Ru₃Nb₂Sc (space group P4/mmm) / PET-OMat-S (machine-learned potential) / bulk modulus: 189 GPa
GaHg₂CuTe₄ (space group I4̄2m) / r2SCAN with spin–orbit coupling (remark: The undoped crystal's own electrons and holes change the coefficient by 10 μV/K or more up to 10¹⁹ per cm³ at 300 K, up to 10¹⁹ at 600 K and up to 10²⁰ at 900 K, and the second set's often at heavier doping and lower temperature too. Those values, of which some even have their sign reversed, hang on the gap, and on giving electrons and holes the same relaxation time. r2SCAN usually makes a gap too narrow) / intrinsic thermopower at 300 K: -84 μV/K / intrinsic thermopower at 600 K: -69 μV/K / intrinsic thermopower at 900 K: -64 μV/K
h-BN, B antisite on the N site paired with H in an interstitial position (B_N–Hᵢ) / HSE06 (remark: B_N(+1) may not be converged) / Eb (energy cost of separating the pair) for Fermi level at the valence band maximum: -0.14 eV
Pd₂Eu₃ (space group R3̄) / r²SCAN / density of electronic states at εF: 0.76 per eV per atom
C10H20N2NiS4 (space group P21/c) / r2SCAN+rVV10 / effective mass of electrons: 19.00 mₑ
In₃Mg₄ (space group P6₃/m) / r²SCAN / G-modulus: 9.7 GPa / Young's modulus E: 27.0 GPa / Poisson's ratio σ: 0.40 / D_calc: 4.56 g/cm3 / bulk modulus B: 44.1 GPa / universal anisotropy index A^U: 0.72
(0001)-oriented GaNb₄GeC₂ surface (space group P6̄m2) / the study of adsorption in HSE06+D4 (starting from r2SCAN's structures) / O* adsorption energy ΔE_ads (hybrid DFT, HSE06+D4): -2.80 eV
Ba₉Ge₃N₂ (space group P3̄m1) / r²SCAN / CIE L*: 74 / CIELAB red-green coordinate a*: -7 / b* value: 9 / CIELAB chroma C*: 12